{"formula": "TlFe(PO₄)₂", "sg": "I-4m2, no. 119", "xc": "r2SCAN+U", "ΔE to next VB (same spin) [eV]": 0.05}
{"formula": "ZnNpBr6", "sg": "P-31m", "xc": "r2SCAN+rVV10", "ΔE to next VB (same spin) [eV]": 0.04}
{"formula": "RaCuFeCmO5", "sg": "P4mm", "xc": "r2SCAN+U", "ΔE to next VB (same spin) [eV]": 0.50}
{"formula": "MgMn₂(PO₄)₂F₂", "sg": "P-1, no. 2", "xc": "r2SCAN+U", "ΔE to next VB (same spin) [eV]": 0.06}
{"formula": "Sr2CrZrO6", "sg": "I4/m", "xc": "r2SCAN+U", "ΔE to next VB (same spin) [eV]": 0.00}
{"formula": "Rb2LiCu3F12", "sg": "R-3m", "xc": "DFT (r2SCAN)", "ΔE to next VB (same spin) [eV]": 0.01}
{"formula": "LaCrTeO₆", "sg": "P-31c, no. 163", "xc": "r2SCAN+U", "ΔE to next VB (same spin) [eV]": 0.00}
{"formula": "BaNd2NiO5", "sg": "Immm", "xc": "r2SCAN+U", "ΔE to next VB (same spin) [eV]": 0.22}
{"formula": "EuAg2SiS4", "sg": "I222", "xc": "DFT (r2SCAN)", "ΔE to next VB (same spin) [eV]": 0.00, "absolute energy difference between the majority- and minority-spin VBMs [eV]": 0.34}
{"formula": "BaAgMgF₆", "sg": "C2/m, no. 12", "xc": "DFT (r2SCAN)", "ΔE to next VB (same spin) [eV]": 0.12}
{"formula": "KEuMnH₆", "sg": "F-43m, no. 216", "xc": "DFT (r2SCAN)", "ΔE to next VB (same spin) [eV]": 0.00, "absolute energy difference between the majority- and minority-spin VBMs [eV]": 1.56}
{"formula": "Cs₂Zn₃NpF₁₂", "sg": "R-3m, no. 166", "xc": "DFT (r2SCAN)", "ΔE to next VB (same spin) [eV]": 0.07, "absolute energy difference between the majority- and minority-spin VBMs [eV]": 0.26}